Calculated properties

| crystal | space group | case | functional | remark | result |
|---|---|---|---|---|---|
| monoclinic O6 Se2 Si1 | P2$_1$/c | - | r2SCAN | - | energy above hull 13 meV/atom; cohesive energy 4.44 eV/atom; density 3.96 g/cm³ |
| Zr6AlGa2C3 | C2/m | - | PET-OMAD-S (machine-learned potential) | - | bulk modulus 118 GPa |
| orthorhombic In4 Mg1 Sn3 | Immm | - | r2SCAN | - | interband ε2 (3 eV) 7.1; interband ε2 (5 eV) 1.6 |
| HfFeIrAl | F-43m | - | r2SCAN | - | rms displacement along one axis at 0 K (Hf) 0.026 Å; rms displacement along one axis at 0 K (Fe) 0.038 Å; rms displacement along one axis at 0 K (Ir) 0.026 Å; rms displacement along one axis at 0 K (Al) 0.047 Å |
| spinel Cu$_2$GeO$_4$ | I4$_1$/amd | - | r2SCAN+U (on a learned potential's structures, which DFT didn't relax again where its forces were small, with any size correction from that potential's own relaxations) | here with no correction for the supercell's size | migration barrier for O by vacancies in all three directions 1.40 eV |
| tetragonal Ba1 Co1 Ge2 Pb1 | I4mm | - | r2SCAN+rVV10 | - | density of states within about 0.2 eV of the Fermi level 0.511 states/eV per atom |
| trigonal Al1 In1 O6 W1 | P$\bar{3}$1c | evaluated at temperature T = 600 K | r2SCAN | - | lattice thermal conductivity (a) 4.3 W/(m K); lattice thermal conductivity (b) 4.3 W/(m K); lattice thermal conductivity (c) 3.8 W/(m K) |
| In$_{0.5}$Al$_{0.5}$P/In$_{0.0625}$Al$_{0.9375}$As$_{0.9375}$P$_{0.0625}$, coherently strained to (110)-oriented GaAs | - | - | HSE06 with spin–orbit coupling | - | hole barrier from the first layer into the second -0.251 eV; theoretical first layer's gap 2.168 eV; theoretical second layer's gap 1.912 eV |
| triclinic C4 F2 O2 Tl1 | P$\bar{1}$ | - | r2SCAN | - | shear modulus 7.5 GPa; Young's modulus 20.2 GPa; Poisson ratio 0.34; density 4.40 g/cm³; hydrostatic bulk modulus 14.2 GPa; universal anisotropy index 5.3 |
| rhombohedral Al4 Ni2 Ru1 | R3m | - | r2SCAN | - | density 5.755 g/cm³; mean distance to the nearest neighbour 2.475 Å; lattice constant a 2.761 Å; lattice constant c 42.80 Å; mean distance from the Ru site to its 12 nearest neighbours 2.665 Å |
| cubic In1 Rh1 Tb4 | F$\bar{4}$3m | - | r2SCAN | - | shear modulus 32.6 GPa; Young's modulus 83.8 GPa; Poisson ratio 0.29; density 8.92 g/cm³; hydrostatic bulk modulus 65.4 GPa; universal anisotropy index 0.00 |
| rhombohedral ordered Ge$_{1.5}$Si$_{1.5}$N$_4$ | R3 | +1.5% strain applied along the [0001] axis | HSE06 | - | theoretical smallest direct gap 4.780 eV; energy relative to the unstrained cell 3.122 meV/atom; uniaxial stress, positive in tension 6.687 GPa |
| rhombohedral Au6 Co1 | R$\bar{3}$m | - | PET-OMat-S (machine-learned potential) | without LO-TO splitting | highest zone-center phonon 214 cm⁻¹ |
| CuZn2Ga | Cmcm | - | r2SCAN | - | theoretical band gap 0.00 eV |
| CoPt2Zn | Cmmm | - | r2SCAN | - | field gradient Vzz (Co) -4.39 ×10²¹ V/m²; quadrupole coupling size (Co) 44.6 MHz; highest NQR line (Co) 9.15 MHz; field gradient Vzz (Zn) -2.44 ×10²¹ V/m²; field gradient's asymmetry (Zn) 0.65 |
| triclinic C$_{10}$H$_{24}$CdCl$_2$N$_4$S$_2$ | P$\bar{1}$ | - | r2SCAN+rVV10 | - | distance to the next valence band 0.19 eV |
| tetragonal Ca1 Mn1 Sb2 | P4/nmm | under biaxial strain of +3% in the (001) plane | PBEsol+DMFT | - | theoretical band gap 0.00 eV |
| amorphous Ta37La36Hf27 oxide | - | - | r2SCAN+rVV10 | a learned potential made the glass | Cahill-Pohl minimum thermal conductivity at 300 K 0.77 W/(m K); Cahill-Pohl minimum thermal conductivity at high temperature 0.83 W/(m K); longitudinal speed of sound 4.27 km/s; transverse speed of sound 2.22 km/s |
| orthorhombic Al1 Mo4 W3 | Pmmm | cell parameters taken from Ta$_4$W$_3$Al | r2SCAN | - | phonon-limited resistivity at 300 K 43.7 μΩ cm |
| Ca2Fe(PO4)2·4H2O | P-1 | - | r2SCAN+U | - | bulk over shear modulus 2.14; longitudinal sound speed 6.37 km/s; transverse sound speed 3.42 km/s; mean sound speed 3.82 km/s; Debye temperature 540 K; minimum lattice thermal conductivity 1.7 W/(m K) |
| β-zinc diphosphide | - | CB electrons | HSE06 with spin–orbit coupling | - | Seebeck coefficient at 300 K (doping 1e+18 per cm³) -424 μV/K; Seebeck coefficient at 300 K (doping 1e+19 per cm³) -244 μV/K; Seebeck coefficient at 300 K (doping 1e+20 per cm³) -145 μV/K; Seebeck coefficient at 300 K (doping 1e+21 per cm³) -43 μV/K |
| Ge (100) (Fd$\bar{3}$m) on top of NaCl (100) (Fm$\bar{3}$m) | - | - | r2SCAN+rVV10 with HSE06 band edges | - | valence offset (film less substrate) 4.41 eV; conduction offset (film less substrate) -1.60 eV |
| Ba2Sr2Pt2AuZn | P3m1 | 4 + 4 superlattice | r2SCAN+SOC | doubtful: differences from other cells or methods may come from unequal k-meshes, smearings or other settings | density of states within about 0.4 eV of the Fermi level 0.674 states/eV per atom |
| monoclinic lanthanum disulphide | - | CB electrons | HSE06 with spin–orbit coupling | - | Seebeck coefficient at 900 K (doping 1e+18 per cm³) -519 μV/K; Seebeck coefficient at 900 K (doping 1e+19 per cm³) -323 μV/K; Seebeck coefficient at 900 K (doping 1e+20 per cm³) -144 μV/K |
| tetragonal cuprous azide (CuN$_3$) | I4$_1$/amd | - | r2SCAN with spin–orbit coupling | - | valence spin splitting 0.00 meV; valence spin splitting coefficient α 0.00 eV Å; conduction spin splitting 0.00 meV; conduction spin splitting coefficient α 0.00 eV Å |
| tetragonal Ge1 In2 Mg1 N4 | I$\bar{4}$2m | - | r2SCAN with spin–orbit coupling | The undoped crystal's own electrons and holes change the coefficient by 10 μV/K or more up to 10¹⁸ per cm³ at 900 K, and the second set's often at heavier doping and lower temperature too. Those values hang on the gap, and on giving electrons and holes the same relaxation time. r2SCAN usually makes a gap too narrow. HSE06 gives these bands a gap of 1.94 eV | undoped Seebeck coefficient with scattering by density of states (900 K) -647 μV/K |
| orthorhombic Mn1 N4 Sr1 Y2 | Cmcm | - | r2SCAN | - | bulk modulus 132 GPa |
| orthorhombic Ag1 Mg1 | Pnma | - | r2SCAN | - | resistivity times mean free path along worst axis 13.6 ×10⁻¹⁶ Ω m² |
| hexagonal As2 Ca1 In2 | P6$_3$/mmc | - | r2SCAN and r2SCAN+rVV10 | - | highest polar longitudinal frequency 233 cm-1 |
| rhombohedral ordered PbSnS$_{1.5}$Se$_{0.5}$ | R$\bar{3}$m | - | LDA | - | lowest optical phonon at the zone centre (negative if imaginary) 30.08 cm⁻¹ |
| monoclinic ordered AlP$_{0.4}$As$_{0.4}$Sb$_{0.2}$ | C2 | - | M11 | - | theoretical smallest direct gap 6.239 eV |
| Ni3PtSe8 | R-3m | - | r2SCAN+rVV10 | metallic, and in good metals electrons carry most of the heat | bulk over shear modulus 2.90; longitudinal sound speed 3.16 km/s; transverse sound speed 1.53 km/s; mean sound speed 1.72 km/s; Debye temperature 189 K; minimum lattice thermal conductivity 0.47 W/(m K) |